First-principles data

We ran r²SCAN+rVV10 on TiPt5Te2 [#139] and found that its unit cell volume is 303.0 Å³ and its number of atoms in the cell is 16.

When chalcopyrite silver thioaluminate is calculated with r²SCANh, the unit cell volume is 339.5 Å³, the number of formula units Z is 4 and the volume per atom is 21.22 Å³.

We ran BEEF-vdW on Ba2Ag5LaSe5S [Cm] and found that its unit cell volume (Z = 2) is 766.3 Å³.

We ran r2SCAN meta-GGA on Ca4ZnTe5 [#166] and found that its unit cell volume (hexagonal axes, Z = 3) is 922.8 Å³.